Simulation summary

VMnCoPt (Pmmm) by PBEsol+DMFT → linear specific heat coefficient γ 34.888 mJ/(mol K²)
PbAuSm (P6$_{3}$/mmc, no. 194) by r2SCAN (remark: 4f levels left out) → formation energy relative to the convex hull 180 meV/atom, density of states at the Fermi level 0.41 per eV per atom, γ$_{band}$ 2.88 mJ/(mol K²), density 12.02 g/cc, heat of formation with spin-orbit effects included -0.670 eV per atom
InPd$_{5}$Mg$_{6}$ (Immm, no. 71) by r2SCAN → formation energy relative to the convex hull 15 meV/atom, energy of cohesion 3.38 eV per atom, density of states at the Fermi level 0.33 per eV per atom, γ$_{band}$ 9.2 mJ/(mol K²), density 6.60 g/cc
Ni2Co7 (Immm) by PBEsol+DMFT → linear specific heat coefficient γ 123.66 mJ/(mol K²)
NiY$_{2}$Te (R3m, no. 160) by r2SCAN+rVV10 → formation energy relative to the convex hull 110 meV/atom, energy of cohesion 4.91 eV per atom, density of states at the Fermi level 0.32 per eV per atom, γ$_{band}$ 3.00 mJ/(mol K²), density 5.92 g/cc, heat of formation with spin-orbit effects included -0.885 eV per atom
Ni$_{2}$Ag$_{4}$Ti$_{2}$B (I4/mmm, no. 139), on the lattice of Ti2Rh4Ni2B by PBEsol+DMFT → linear specific heat coefficient γ 44.991 mJ/(mol K²)
vacancy-ordered double perovskite cesium tellurium bromide (Cs2TeBr6) by r2SCAN+rVV10 → lattice vibrational entropy at 50 K 115.2 J/(mol K), lattice vibrational entropy at 100 K 234.0 J/(mol K), lattice vibrational entropy at 200 K 377.1 J/(mol K), lattice vibrational entropy at 298 K 463.5 J/(mol K), lattice vibrational entropy at 600 K 619.2 J/(mol K), lattice vibrational entropy at 1000 K 733.5 J/(mol K)
Al$_{5}$CoLa (P4/mmm, no. 123), at 6 GPa by PBEsol+DMFT → linear specific heat coefficient γ 4.571 mJ/(mol K²)